Computed values

Formula & Symmetry & System & Method & Result \\
\hline
PbFCl-type LaOCl & - & evaluated at temperature T = 300 K & r²SCAN & lattice contribution to the thermal conductivity along a within one grain of size 100 nm 5.4 W m⁻¹ K⁻¹; b-axis lattice thermal conductivity of a single 100 nm grain 5.4 W m⁻¹ K⁻¹; c-axis κ$_{ph}$ within one 100 nm crystallite 1.5 W m⁻¹ K⁻¹ \\
ScSbS$_3$ & P2$_1$/m & - & HSE & calculated minimum vertical gap between the valence and conduction bands 1.70 eV; calculated E$_g$ (with SOC) 1.31 eV; calculated minimum direct band gap with spin-orbit coupling 1.69 eV \\